Computed values

| compound | space group | system | functional | remark | defect formation energy at mid-gap [eV] |
|---|---|---|---|---|---|
| monoclinic YP5 (yttrium phosphide) | P2_1/m, #11 | V_P center, Wyckoff position 4f (0.29, 0.53, 0.4), growth conditions most favorable for the defect | r2SCAN with HSE06 band edges | - | 1.30 |
| monoclinic Ag2Ti4O9 (silver titanium oxide) | C2/m, #12 | Co_Ti center, 4i site, fractional coordinates 0.3, 0, 0.61, in equilibrium with the competing phases the host would decompose into | r2SCAN with HSE06 band edges | - | 0.07 |
| orthorhombic Al2Mo3O12 | - | Mg_Al center, in the growth environment that most promotes this defect | r2SCAN with HSE06 band edges | - | 0.59 |
| antiperovskite Na3OCl | - | H_i center, in the growth environment that most promotes this defect | r2SCAN with HSE06 band edges | - | 0.00 |
| rhombohedral ZnInGaO4 (zinc indium gallium oxide) | R3m, #160 | Cd_In center, in the growth environment that most promotes this defect | r2SCAN with HSE06 band edges | further charges may be stable | 1.33 |
| tetragonal KNaNdTaO5 | P4/nmm, #129 | V_Na center, in the growth environment that most promotes this defect | r2SCAN with HSE06 band edges | - | 0.63 |
| Pd(IO3)2 | Pbca | interstitial Pd, in equilibrium with the phases into which the crystal would decompose | r2SCAN+rVV10 with HSE06 band edges | - | 2.73 |
| rhombohedral BaTiO3 | R3m, #160 | V_O center, in the growth environment that most promotes this defect | r2SCAN with HSE06 band edges | further charges may be stable | -2.46 |
| LiB13C2 | Imma | N on C's site, in the growth that favours it most | r2SCAN with HSE06 band edges | - | 0.76 |
| La2Zn2O5 | Pnma | Zr on La's site, in the growth that favours it most | r2SCAN with HSE06 band edges | - | 1.27 |
| Na3As-type Li3P | - | Zn_Li center, Wyckoff position 2b at (0, 0, 0.25), most favourable chemical potential limit for the defect | r2SCAN with HSE06 band edges | - | -0.17 |
| tetragonal Ag2ZnSnS4 (silver zinc tin sulfide) | I-4, #82 | Al_Zn center, in the growth environment that most promotes this defect | r2SCAN with HSE06 band edges | - | 0.11 |
| rock-salt CaSe | Fm-3m | interstitial Ca, in the growth that favours it most | r2SCAN+rVV10 with HSE06 band edges | further charges may be stable | 2.17 |
| cubic Mg6GeO8 | Fm-3m, #225 | H_i center, in the growth environment that most promotes this defect | r2SCAN with HSE06 band edges | further charges may be stable | 0.81 |
| tetragonal Li5TlO4 (lithium thallium oxide) | P4_2/nmc, #137 | N_O center, at (0.25, 0.64, 0.02), Wyckoff 8g, synthesis conditions most conducive to this defect | r2SCAN with HSE06 band edges | - | 4.76 |
| orthorhombic ordered CdTe0.25Se0.75 | Pmm2, #25 | In_Cd center, Wyck. 1a, frac. coords. 0 0 0, most defect-favoring growth limit | r2SCAN+rVV10 with HSE06 band edges | - | -0.31 |